Calculated properties

Crystal  Symmetry  Case  Theory  Remark  Result
Cu3Mo4Y2C3  No. 15  -  r²SCAN  -  mean Bader basin volume (Y) 14.2 Å³; mean Bader basin volume (Mo) 14.6 Å³; mean Bader basin volume (Cu) 16.9 Å³; mean Bader basin volume (C) 10.8 Å³
BiAsO4  I41/a  -  r²SCAN  -  quadrupole coupling size (As) 29.0 MHz; highest NQR line (As) 14.5 MHz; field gradient Vzz (O) 13.5 ×10²¹ V/m²; field gradient's asymmetry (O) 0.48; quadrupole coupling size (O) 8.36 MHz; highest NQR line (O) 2.41 MHz
RhNaRb2H6  No. 164  -  r²SCAN  -  distance to the next valence band 0.00 eV
W3Nb2Ta  No. 123  -  vdW-DF-cx  -  density of states within about 0.2 eV of the Fermi level 0.688 states/eV per atom
Na2O  No. 225  conduction electrons  HSE06 + spin-orbit coupling  -  highest power factor over relaxation time (300 K) 2.5 ×10¹⁰ W/(m K² s); highest power factor over relaxation time (600 K) 7.0 ×10¹⁰ W/(m K² s); highest power factor over relaxation time (900 K) 13 ×10¹⁰ W/(m K² s)
amorphous Zn54In31Al15 oxide  -  -  r²SCAN+rVV10  a learned potential made the glass  harmonic heat capacity (100 K) 0.208 J/(g K); harmonic heat capacity (150 K) 0.298 J/(g K); harmonic heat capacity (200 K) 0.368 J/(g K); harmonic heat capacity (250 K) 0.420 J/(g K); harmonic heat capacity (300 K) 0.457 J/(g K); harmonic heat capacity (400 K) 0.505 J/(g K)
Zn2BaSi2O7  No. 63  O 1s XPS peak  HSE06  -  binding energy from the valence band top 527.49 eV
hexagonal close-packed Os(10-10)/body-centered cubic W(110) stack  -  -  r²SCAN+rVV10  -  work of separation 6.50 J/m²; shortest distance across 2.41 Å; contact potential 0.115 eV